{"formula": "HfTi3Ni4Sn4", "sg": "P-43m", "xc": "SCAN", "remark": "doubtful: it includes the strain energy of another functional's geometry", "energy of mixing from HfNiSn and TiNiSn in the F-43m structure [meV/atom]": 7.220}